{"compound": "Mo2IrPt", "space_group": "Pmmm, orthorhombic", "method": "r2SCAN", "unscreened Drude plasma frequency ħω_p [eV]": 6.14, "lowest principal unscreened plasma frequency [eV]": 5.06, "energy of the lowest plasmon mode [eV]": 13.37, "absorptance averaged over the solar spectrum in the opaque limit [%]": 34, "daylight transmission at 10 nm thickness [%]": 10, "width of the hyperbolic frequency range [eV]": 0.00}
{"compound": "CaLa3Rh8", "space_group": "R3m, rhombohedral", "method": "r2SCAN", "unscreened Drude plasma frequency ħω_p [eV]": 3.73, "lowest principal unscreened plasma frequency [eV]": 3.56, "energy of the lowest plasmon mode [eV]": 10.19, "quasi-static Q_LSPR (−ε1/ε2) at 633 nm": 0.47, "absorptance averaged over the solar spectrum in the opaque limit [%]": 37, "daylight transmission at 10 nm thickness [%]": 24}